{"formula": "KLaTi₂O₆", "sg": "Amm2", "case": "initial space group Cm", "xc": "rSCAN", "remark": "doubtful: it includes the strain energy of another functional's geometry", "E − E(Amm2) [meV per atom]": 0.010}